DFT results

crystal & space group & method & heat capacity at constant pressure at 300 K by r2SCAN [J/(mol K)] & experimental value \\
\hline
AlLa3O6 & Cmc2_1 & r2SCAN, quasi-harmonic to first order, at constant pressure, with the electrons' part, if any & 203 & - \\
verneite (Al2Ca3F14Na2) & - & r2SCAN+rVV10, quasi-harmonic to first order, at constant pressure, with the electrons' part, if any & 441 & - \\
PbPd & P6_3/mmc & r2SCAN, quasi-harmonic to first order, at constant pressure, with the electrons' part, if any & 51.0 & - \\
NaNb3O8 & P2_1/c & r2SCAN, quasi-harmonic to first order, at constant pressure, with the electrons' part, if any & 228 & - \\
Ru3W & P6_3/mmc & r2SCAN, quasi-harmonic to first order, at constant pressure, with the electrons' part, if any & 98.0 & - \\
CuNb5Sn3 & P6_3/mcm & r2SCAN, quasi-harmonic to first order, at constant pressure, with the electrons' part, if any & 218.7 & - \\
AlB2 & P6/mmm & r2SCAN, quasi-harmonic to first order, at constant pressure, with the electrons' part, if any & 48.9 & heat capacity = 43.64 J/(mol K) (AlB2 type) \\
Fe5Pd7 & C2/m & r2SCAN, quasi-harmonic to first order, at constant pressure, with the electrons' part, if any & 298 & - \\
BeN2Si & P-4m2 & r2SCAN, quasi-harmonic to first order, at constant pressure, with the electrons' part, if any & 50.4 & - \\
F2HLi6N6Tc3 & P6_3/mcm & r2SCAN, quasi-harmonic to first order, at constant pressure, with the electrons' part, if any & 315 & - \\
rhombohedral GeSe & - & r2SCAN+rVV10, quasi-harmonic to first order, at constant pressure, with the electrons' part, if any & 48.8 & GeSe (Pnma): heat capacity = 49.9 J/(mol K) (298 K) \\
perovskite O3PrRu & - & r2SCAN, quasi-harmonic to first order, at constant pressure, with the electrons' part, if any & 102.5 & - \\